DFT results

| formula | symmetry | case | method | remark | result |
|---|---|---|---|---|---|
| C4H8N4 | P21/c | - | r2SCAN+rVV10 | - | bulk modulus 13 GPa |
| KTlCu2F6 | Fm-3m | - | r²SCAN | - | d_NN(Cu–F) 2.03 Å; d_NN(K–F) 2.86 Å; d_NN(Tl–F) 2.86 Å |
| rubidium lutetium double phosphate (Rb3Lu(PO4)2) | P-3m1 | - | r²SCAN | - | main component V_zz of the EFG tensor at Lu 6.65 ×10²¹ V/m²; quadrupole asymmetry parameter for lutetium 0.00; size of the Lu NMR quadrupolar coupling C_Q 561 MHz; highest Lu NQR frequency 120 MHz; main component V_zz of the EFG tensor at P -2.43 ×10²¹ V/m²; quadrupole asymmetry parameter for phosphorus 0.00 |
| CSiSn3 | Ima2 | - | r²SCAN | - | formation enthalpy 0.5 eV per atom |
| Rb2PuCl6 | P63mc | - | r2SCAN+rVV10 shifted to the HSE06 gap | - | threshold energy for direct absorption of 1 per micrometer 2.88 eV; calculated absorption onset energy minus bandgap 0.10 eV; threshold energy for direct absorption of 10 per micrometer 4.96 eV; absorption coefficient at 589 nm from direct transitions 0.00 per μm; ideal solar cell efficiency for a 0.5 μm thick absorber with direct absorption only 4.8 % |
| cubic tantalum carbide (100)/tetragonal Zr9S2(001) | - | - | r2SCAN+rVV10 | - | work of separation per unit area 3.57 J m-2; shortest interfacial contact distance 2.21 Å; work function of TaC minus that of Zr9S2 -0.03 eV |
| Co3Mo2Si Laves phase | - | - | r2SCAN+SOC | - | spin-only magnetisation 0.11 T |
| Ag4Mg2Zn3 | C2/m | - | r²SCAN | - | hyperbolic bandwidth 0.00 eV; mean interband ε″ (800–2500 nm) 21 |
| Ba2CuAgSb2 | P-3m1 | 2 + 2 superlattice | HSE | - | electron effective mass 0.29 mₑ |
| iridium(111) on a tin monoxide (001) substrate | - | - | r2SCAN+rVV10 | this method failed its lab check | interface separation energy 2.08 J m-2; W_ad (capped at 2γ_metal) 2.08 J m-2; angle of contact 106 deg |
| CsErTa6Cl18 | P-31c | - | r2SCAN+rVV10 | 4f levels left out | formation energy relative to the convex hull 0.0 meV/atom; ρ 5.39 g/cm³; E_form (SOC) -1.833 eV per atom |
| Ba2O9P2Te | P-1 | n-type conduction | r2SCAN+SOC | - | Seebeck coefficient α for a doping density of 1e+18/cm³ at room temperature -604 μV K⁻¹; Seebeck coefficient α for a doping density of 1e+19/cm³ at room temperature -406 μV K⁻¹; Seebeck coefficient α for a doping density of 1e+20/cm³ at room temperature -210 μV K⁻¹; Seebeck coefficient α for a doping density of 1e+21/cm³ at room temperature -43 μV K⁻¹ |
| HfTi4Ta | C2/m | - | r²SCAN | - | ω_p 3.07 eV; rms Fermi velocity ⟨v_F²⟩^(1/2) 2.29 ×10⁵ m/s; ρ_0 × λ 12.7 ×10⁻¹⁶ Ω m²; smallest principal plasma frequency 2.41 eV; maximum plasma frequency 3.40 eV; ρ_0λ along the best axis 10.5 ×10⁻¹⁶ Ω m² |
| CsKMgPb | Ama2 | - | SCAN | - | formation enthalpy -0.3 eV per atom |
| GaMnPd | P63/mmc | - | r²SCAN | - | formation enthalpy -0.5 eV per atom |
| MnSe4Ta2 | C2/m | evaluated at temperature T = 300 K | r²SCAN | metallic, and in good metals electrons carry most of the heat; the lattice part leaves out scattering by electrons, so may be too high | grain-interior phonon thermal conductivity parallel to a at 100 nm grain size 1.4 W/m·K; lattice thermal conductivity along the b axis within a single 100 nm grain 3.3 W/m·K; c-axis κ_ph within one 100 nm crystallite 2.4 W/m·K |